DFT results

## rhombohedral AgNaSn2Cl6 in R3, No. 146
PET-MAD-S 1.6 (machine-learned potential) results
lowest ω_opt(Γ) (< 0 if imaginary): 38.14 1/cm

## Nb2GaC MAX phase in P63/mmc
r2SCAN meta-GGA results
Tc with μ* = 0.10: 1.4 K
Tc with μ* = 0.16: 0.29 K

## orthorhombic CsCuAmS3 in Cmcm, No. 63
r2SCAN+rVV10 results
theoretical total gap width in the non-metallic spin channel: 2.95 eV

## tetragonal BaMg4Au2 in P42/mnm, No. 136
r2SCAN meta-GGA results
density of states at the Fermi level with spin-orbit coupling: 0.44 per eV per atom

## RhPdAs in F-43m
PET-OMat-S (machine-learned potential) results
lowest ω_opt(Γ) (< 0 if imaginary): 173.5 1/cm

## monoclinic BiInCl4 in C2/c, No. 15
r2SCAN shifted to the HSE06 gap + spin-orbit coupling results
refractive index n (λ → ∞): 2.09
electronic dielectric constant: 4.36
n(589 nm): 2.25
Δn (long-wavelength limit): 0.105
refractive-index anisotropy at 589 nm: 0.186
energy at which direct absorption first reaches 1 per micrometre: 2.48 eV

## trigonal KPdO6Br in P312, No. 149
SevenNet-0+D3(BJ) (machine-learned potential) results
lowest ω_opt(Γ) (< 0 if imaginary): 105.9 1/cm

## orthorhombic SrAuP (010) in Cmc21, No. 36, 11.5 Å film
r2SCAN meta-GGA results
surface EA: 3.68 eV